Simulation summary

| Compound | Symmetry | System | Functional | S (900 K, doping 1e+18 cm⁻³) [μV/K] | S (900 K, doping 1e+19 cm⁻³) [μV/K] | S (900 K, doping 1e+20 cm⁻³) [μV/K] | S (900 K, doping 1e+21 cm⁻³) [μV/K] |
|---|---|---|---|---|---|---|---|
| Y3ScO6 | Cmc21, no. 36 | holes | HSE06+SOC | 791 | 593 | 395 | 205 |